DFT results

Formula, Symmetry, Case, Theory, Remark, Result
monoclinic Be₂Si₂AsP₃, "C2, no. 5", silicon-site aluminum (Al(Si)), HSE06, -, (0/-) defect level above the top of the valence band 0.06 eV; (0/-) defect level below the bottom of the conduction band 1.62 eV
monoclinic Se₂S, "C2, no. 5", sulfur vacancy (V(S)), DD-RSH-CAM, "From another starting structure this defect rearranged the whole cell, so a lower form exists, its energies are upper limits, and its levels may be wrong", (+/0) defect level above the top of the valence band 0.68 eV; (+/0) defect level below the bottom of the conduction band 1.58 eV; (0/-) defect level above the top of the valence band 0.97 eV; (0/-) defect level below the bottom of the conduction band 1.29 eV; (-/2-) defect level above the top of the valence band 1.69 eV; (-/2-) defect level below the bottom of the conduction band 0.57 eV
tetragonal In₂AsP, "I-42d, no. 122", phosphorus-site carbon (C(P)), HSE06, -, (0/-) defect level above the top of the valence band 0.03 eV; (0/-) defect level below the bottom of the conduction band 0.88 eV
BaHfSi3O9, P-6c2, Si on Hf's site, r2SCAN with HSE06 band edges, -, (+/0) defect level above the top of the valence band 1.13 eV; (+/0) defect level below the bottom of the conduction band 5.35 eV